Zr₃PSe₃ in #11 | DFT (r2SCAN) | reflectance (450 nm) 36 % | reflectance (550 nm) 38 % | reflectance (633 nm) 41 % | reflectance (650 nm) 42 %
ordered CdSe₀.₂₅S₀.₇₅ in #31, point defect V_Cd, 2a (0, 0.16, 0), allowed μi giving the lowest defect ΔHf | r²SCAN+rVV10 with HSE06 band edges (remark: further charges may be stable) | formation energy with Fermi level in mid gap 2.19 eV
V₂CrCo₉ in #123 | DFT (r2SCAN) | density of states within about 0.4 eV of the Fermi level 0.934 states/eV per atom | shear modulus (Hill average) 173.3 GPa | Young's modulus (Hill average) 431.3 GPa | elastic constant C11 443.5 GPa | elastic constant C12 200.9 GPa | elastic constant C13 200.6 GPa
AgGeF₃ in #143 | DFT (r2SCAN) | density 5.45 g/cm³ | energy above competing phases 39 meV/atom | cohesive energy 3.79 eV/atom | states at Fermi level 0.05 per eV per atom
LiAlSi in #216 | DFT (r2SCAN) | bulk modulus 67 GPa
ScZrSi₂As₂ in #99 | optB86b-vdW | volume 18.2 Å³/atom
SrNi₂As₂ in #139, (100) biaxial strain, ε∥ = +3%, ε⊥ = 0 | optB88-vdW | lowest optical phonon at the zone centre (negative if imaginary) -84.88 cm⁻¹
Ta₂WRe in #225, (2 1 1) slab | DFT (r2SCAN) | work function 4.14 eV